{"compound": "Cd4Te3Se", "space_group": "P-43m", "method": "PBE", "cell volume V [Å³]": 276.6, "number of formula units Z": 1}
{"compound": "C4F6", "space_group": "R-3m", "method": "rVV10", "volume of the unit cell (hexagonal axes, 30 atoms) [Å³]": 399.3}
{"compound": "PtZrSi2", "space_group": "Cmcm", "method": "r2SCAN", "volume of the unit cell (16 atoms) [Å³]": 262.7, "volume per atom [Å³]": 16.42}
{"compound": "MnSr3As3", "space_group": "Pnma", "method": "r²SCAN+rVV10", "unit cell volume (28 atoms) [Å³]": 780.1}